Calculated properties

tetragonal Ba<sub>2</sub>Cu<sub>4</sub>Sb<sub>3</sub>As in P-4m2, No. 115
functional: r²SCAN
imaginary dielectric function ε<sub>2</sub> (interband only) at 0.5 eV: 50
imaginary dielectric function ε<sub>2</sub> (interband only) at 0.75 eV: 26
imaginary dielectric function ε<sub>2</sub> (interband only) at 1 eV: 11
imaginary dielectric function ε<sub>2</sub> (interband only) at 1.25 eV: 6.5
imaginary dielectric function ε<sub>2</sub> (interband only) at 1.5 eV: 5.5
imaginary dielectric function ε<sub>2</sub> (interband only) at 2 eV: 5.8

12R-Cs<sub>2</sub>NaAlF<sub>6</sub>
functional: r²SCAN
c<sub>V</sub>(298 K): 0.499 kJ/(kg K)

orthorhombic YPdAs in Pnma, No. 62, mobile electrons
functional: HSE06+SOC
peak relaxation-time-normalized power factor at 300 K: 12 ×10¹⁰ W/(m K² s)
peak relaxation-time-normalized power factor at 600 K: 34 ×10¹⁰ W/(m K² s)
peak relaxation-time-normalized power factor at 900 K: 53 ×10¹⁰ W/(m K² s)

hexagonal CaRu<sub>2</sub> in P6<sub>3</sub>/mmc, No. 194
functional: r²SCAN+SOC
MCA constant: 1.13 MJ/m³
magnetocrystalline anisotropy (MCA): 0.19 meV per magnetic atom
spin magnetisation: 0.19 T

Y4Ni4Al in C2/m
functional: r²SCAN
elastic modulus c<sub>44</sub>: 26.1 GPa
elastic modulus c<sub>55</sub>: 34.3 GPa
elastic modulus c<sub>66</sub>: 28.6 GPa
elastic modulus c<sub>15</sub>: 4.1 GPa
elastic modulus c<sub>25</sub>: -0.8 GPa
elastic modulus c<sub>35</sub>: -2.9 GPa

orthorhombic K<sub>2</sub>ReF<sub>8</sub> in Pnma, No. 62
functional: HSE06
computed energy gap: 3.24 eV

amorphous Sb<sub>40</sub>As<sub>26</sub>Se<sub>34</sub>
functional: r²SCAN+rVV10
remark: a learned potential made the glass; its conductivities tend to be high
minimum thermal conductivity κ<sub>min</sub> at 300 K from the Cahill model: 0.31 W m⁻¹ K⁻¹
Cahill–Pohl κ<sub>min</sub> in the high-temperature limit: 0.31 W m⁻¹ K⁻¹
longitudinal speed of sound: 2.54 km s⁻¹
shear wave velocity: 1.38 km s⁻¹

cubic Y<sub>2</sub>GeSe<sub>4</sub> in Fd-3m, No. 227
functional: r²SCAN+rVV10
bulk modulus B: 52 GPa